Simulation summary

Mn2O6SrY (#31) | hybrid DFT (HSE06) | calculated band gap in one spin channel: 4.58 eV
BaLaMnO4 (I4mm) | hybrid DFT (HSE06) | calculated band gap in one spin channel: 4.01 eV
Mn2Nd5O12 (#12) | hybrid DFT (HSE06) (remark: 4f levels left out) | calculated band gap in one spin channel: 4.04 eV
MgO20V8 (#6) | hybrid DFT (HSE06) | calculated band gap in one spin channel: 3.03 eV
K2HgZn3F12 (C2/m) | hybrid DFT (HSE06) | calculated band gap in one spin channel: 5.62 eV
K6NbP4 (#186) | hybrid DFT (HSE06) | calculated band gap in one spin channel: 2.06 eV
BaCoFeCmO6 (Cm) | hybrid DFT (HSE06) | calculated band gap in one spin channel: 2.02 eV
AmMn2O8Sr3 (#38) | hybrid DFT (HSE06) | calculated band gap in one spin channel: 4.35 eV